First-principles data

Sr3CaO4 (Pm-3m)
functional: DFT-r2SCAN
heat capacity at constant volume (50 K): 36.0 J/(mol K)
heat capacity at constant volume (100 K): 96.0 J/(mol K)
heat capacity at constant volume (200 K): 156.0 J/(mol K)
heat capacity at constant volume (298 K): 177.6 J/(mol K)
heat capacity at constant volume (600 K): 193.6 J/(mol K)
heat capacity at constant volume (1000 K): 197.6 J/(mol K)

GeOF2 (Pnna)
functional: r2SCAN+rVV10
heat capacity at constant volume (50 K): 20.4 J/(mol K)
heat capacity at constant volume (100 K): 40.8 J/(mol K)
heat capacity at constant volume (200 K): 62.4 J/(mol K)
heat capacity at constant volume (298 K): 74.8 J/(mol K)
heat capacity at constant volume (600 K): 91.2 J/(mol K)
heat capacity at constant volume (1000 K): 96.4 J/(mol K)

K3CrO4 (Fmm2)
functional: r2SCAN+U
heat capacity at constant volume (50 K): 47.2 J/(mol K)
heat capacity at constant volume (100 K): 98.4 J/(mol K)
heat capacity at constant volume (200 K): 143.2 J/(mol K)
heat capacity at constant volume (298 K): 164.0 J/(mol K)
heat capacity at constant volume (600 K): 187.2 J/(mol K)
heat capacity at constant volume (1000 K): 195.2 J/(mol K)

SrBi2Te4 (R-3m)
functional: r2SCAN+rVV10
heat capacity at constant volume (50 K): 106.4 J/(mol K)
heat capacity at constant volume (100 K): 151.2 J/(mol K)
heat capacity at constant volume (200 K): 168.0 J/(mol K)
heat capacity at constant volume (298 K): 171.5 J/(mol K)
heat capacity at constant volume (600 K): 173.6 J/(mol K)
heat capacity at constant volume (1000 K): 174.3 J/(mol K)

Ba3Nb16O23 (Cmmm)
functional: DFT-r2SCAN
heat capacity at constant volume (50 K): 113 J/(mol K)
heat capacity at constant volume (100 K): 349 J/(mol K)
heat capacity at constant volume (200 K): 676 J/(mol K)
heat capacity at constant volume (298 K): 836 J/(mol K)
heat capacity at constant volume (600 K): 987 J/(mol K)
heat capacity at constant volume (1000 K): 1025 J/(mol K)

CuAuF5 (C2/c)
functional: r2SCAN+rVV10
heat capacity at constant volume (50 K): 37.1 J/(mol K)
heat capacity at constant volume (100 K): 75.6 J/(mol K)
heat capacity at constant volume (200 K): 122.5 J/(mol K)
heat capacity at constant volume (298 K): 144.9 J/(mol K)
heat capacity at constant volume (600 K): 165.9 J/(mol K)
heat capacity at constant volume (1000 K): 171.5 J/(mol K)

BaWO4 (I41/amd)
functional: DFT-r2SCAN
heat capacity at constant volume (50 K): 39.0 J/(mol K)
heat capacity at constant volume (100 K): 70.8 J/(mol K)
heat capacity at constant volume (200 K): 100.8 J/(mol K)
heat capacity at constant volume (298 K): 116.4 J/(mol K)
heat capacity at constant volume (600 K): 137.4 J/(mol K)
heat capacity at constant volume (1000 K): 144.6 J/(mol K)
lab value: BaWO4 (I41/a): heat capacity = 133.8 J/(mol K) (298 K)

MgZn7Se8 (F-43m)
functional: DFT-r2SCAN
heat capacity at constant volume (50 K): 130 J/(mol K)
heat capacity at constant volume (100 K): 261 J/(mol K)
heat capacity at constant volume (200 K): 352 J/(mol K)
heat capacity at constant volume (298 K): 376 J/(mol K)
heat capacity at constant volume (600 K): 394 J/(mol K)
heat capacity at constant volume (1000 K): 397 J/(mol K)